DFT results

r2SCAN meta-GGA gives Cu2 Mg1(311) surface [Fd-3m, no. 227] (remark: on (311), O next to Cu and Mg, H to Cu) an adsorption energy ΔE_ads of H2O dissociated into neighboring fragments, calculated with r2SCAN of -1.94 eV.